compound  symmetry  method  result
Nd2Ni2In  P4/mbm, tetragonal  r²SCAN  E_hull 25 meV atom⁻¹; total DOS at the Fermi energy 0.64 per eV per atom; γ_bare 7.50 mJ/(mol K²); crystal density 8.04 g/cc
BaMoFeP2  I-4m2, tetragonal  r²SCAN  E_hull 7 meV atom⁻¹; cohesive energy E_c 4.62 eV atom⁻¹; total DOS at the Fermi energy 0.37 per eV per atom; γ_bare 4.35 mJ/(mol K²); crystal density 5.81 g/cc
Y2Au3Sn2  R-3m, rhombohedral  r²SCAN  E_hull 65 meV atom⁻¹; cohesive energy E_c 4.36 eV atom⁻¹; total DOS at the Fermi energy 0.34 per eV per atom; γ_bare 5.60 mJ/(mol K²); crystal density 10.65 g/cc; formation energy per atom including spin-orbit coupling -0.789 eV atom⁻¹
Ca2Mg3Pt2Sn  Cm  r²SCAN  E_hull 53 meV atom⁻¹; cohesive energy E_c 3.74 eV atom⁻¹; total DOS at the Fermi energy 0.41 per eV per atom; γ_bare 7.76 mJ/(mol K²); crystal density 6.10 g/cc; formation energy per atom including spin-orbit coupling -0.732 eV atom⁻¹
MnCoB  Fmmm  r²SCAN  E_hull 152 meV atom⁻¹; cohesive energy E_c 4.94 eV atom⁻¹; total DOS at the Fermi energy 0.35 per eV per atom; γ_bare 2.49 mJ/(mol K²); crystal density 7.58 g/cc
Ni4ZnIn  C2/m, monoclinic  r²SCAN  E_hull 112 meV atom⁻¹; cohesive energy E_c 3.79 eV atom⁻¹; total DOS at the Fermi energy 0.68 per eV per atom; γ_bare 9.60 mJ/(mol K²); crystal density 9.32 g/cc
Sc4RhZn3  P4/mmm, tetragonal  r²SCAN  E_hull 8 meV atom⁻¹; cohesive energy E_c 3.81 eV atom⁻¹; total DOS at the Fermi energy 0.68 per eV per atom; γ_bare 12.88 mJ/(mol K²); crystal density 5.53 g/cc
Sc6Co2Te  Immm, orthorhombic  r²SCAN  E_hull 86 meV atom⁻¹; cohesive energy E_c 4.35 eV atom⁻¹; total DOS at the Fermi energy 0.68 per eV per atom; γ_bare 14.40 mJ/(mol K²); crystal density 4.63 g/cc; formation energy per atom including spin-orbit coupling -0.356 eV atom⁻¹
ZrMn3Pd12  P4/mmm, tetragonal  r²SCAN  E_hull 5 meV atom⁻¹; cohesive energy E_c 4.52 eV atom⁻¹; total DOS at the Fermi energy 0.62 per eV per atom; γ_bare 23.5 mJ/(mol K²); crystal density 10.49 g/cc
Mg2AgIn  I4/mmm, tetragonal  r²SCAN  E_hull 36 meV atom⁻¹; cohesive energy E_c 2.31 eV atom⁻¹; total DOS at the Fermi energy 0.33 per eV per atom; γ_bare 3.16 mJ/(mol K²); crystal density 5.57 g/cc
CrCo3  I4/mmm, tetragonal  r²SCAN  E_hull 173 meV atom⁻¹; cohesive energy E_c 4.24 eV atom⁻¹; total DOS at the Fermi energy 0.93 per eV per atom; γ_bare 8.72 mJ/(mol K²); crystal density 8.53 g/cc
Y2SnS  R3m  r²SCAN  E_hull 138 meV atom⁻¹; cohesive energy E_c 5.07 eV atom⁻¹; total DOS at the Fermi energy 0.55 per eV per atom; γ_bare 5.20 mJ/(mol K²); crystal density 5.48 g/cc; formation energy per atom including spin-orbit coupling -1.453 eV atom⁻¹
Mg6AlBi  Amm2, orthorhombic  r²SCAN  E_hull 118 meV atom⁻¹; cohesive energy E_c 2.01 eV atom⁻¹; total DOS at the Fermi energy 0.36 per eV per atom; γ_bare 6.80 mJ/(mol K²); crystal density 3.50 g/cc; formation energy per atom including spin-orbit coupling 0.022 eV atom⁻¹
ZrIrAl  Pnma, orthorhombic  r²SCAN  E_hull 0.0 meV atom⁻¹; cohesive energy E_c 6.49 eV atom⁻¹; total DOS at the Fermi energy 0.52 per eV per atom; γ_bare 3.72 mJ/(mol K²); crystal density 9.91 g/cc; formation energy per atom including spin-orbit coupling -1.022 eV atom⁻¹
NbWPt6  P-6m2  r²SCAN  E_hull 46 meV atom⁻¹; cohesive energy E_c 6.53 eV atom⁻¹; total DOS at the Fermi energy 0.35 per eV per atom; γ_bare 6.64 mJ/(mol K²); crystal density 19.43 g/cc; formation energy per atom including spin-orbit coupling -0.447 eV atom⁻¹
BaZnSn  P-6m2, hexagonal  r²SCAN  E_hull 13 meV atom⁻¹; cohesive energy E_c 2.88 eV atom⁻¹; total DOS at the Fermi energy 0.29 per eV per atom; γ_bare 2.07 mJ/(mol K²); crystal density 5.61 g/cc; formation energy per atom including spin-orbit coupling -0.625 eV atom⁻¹
Ag2Zn  C2/c, monoclinic  r²SCAN  E_hull 21 meV atom⁻¹; cohesive energy E_c 2.42 eV atom⁻¹; total DOS at the Fermi energy 0.25 per eV per atom; γ_bare 1.74 mJ/(mol K²); crystal density 9.61 g/cc
MoGa12  Im-3m, cubic  r²SCAN  E_hull 28 meV atom⁻¹; cohesive energy E_c 3.09 eV atom⁻¹; total DOS at the Fermi energy 0.14 per eV per atom; γ_bare 4.3 mJ/(mol K²); crystal density 6.73 g/cc
BaMgRhZn2  P4/mmm, tetragonal  r²SCAN  E_hull 48 meV atom⁻¹; cohesive energy E_c 2.76 eV atom⁻¹; total DOS at the Fermi energy 0.56 per eV per atom; γ_bare 6.55 mJ/(mol K²); crystal density 5.47 g/cc
V2Pd2Pt  Cmmm  r²SCAN  E_hull 90 meV atom⁻¹; cohesive energy E_c 5.01 eV atom⁻¹; total DOS at the Fermi energy 0.80 per eV per atom; γ_bare 9.40 mJ/(mol K²); crystal density 11.52 g/cc; formation energy per atom including spin-orbit coupling -0.366 eV atom⁻¹
Sr3Pt2Au2Ge4  Immm, orthorhombic  r²SCAN  E_hull 15 meV atom⁻¹; cohesive energy E_c 4.34 eV atom⁻¹; total DOS at the Fermi energy 0.46 per eV per atom; γ_bare 12.1 mJ/(mol K²); crystal density 8.87 g/cc; formation energy per atom including spin-orbit coupling -0.781 eV atom⁻¹
ZrTi2Ga2  P4/mbm, tetragonal  r²SCAN  E_hull 81 meV atom⁻¹; cohesive energy E_c 4.64 eV atom⁻¹; total DOS at the Fermi energy 0.78 per eV per atom; γ_bare 9.20 mJ/(mol K²); crystal density 6.21 g/cc
ScHfCoSi2  C2/m  r²SCAN  E_hull 3 meV atom⁻¹; cohesive energy E_c 5.72 eV atom⁻¹; total DOS at the Fermi energy 0.41 per eV per atom; γ_bare 4.80 mJ/(mol K²); crystal density 7.21 g/cc; formation energy per atom including spin-orbit coupling -0.829 eV atom⁻¹
YSnGe2  P4/mmm, tetragonal  r²SCAN  E_hull 166 meV atom⁻¹; cohesive energy E_c 4.13 eV atom⁻¹; total DOS at the Fermi energy 0.48 per eV per atom; γ_bare 4.52 mJ/(mol K²); crystal density 6.70 g/cc; formation energy per atom including spin-orbit coupling -0.350 eV atom⁻¹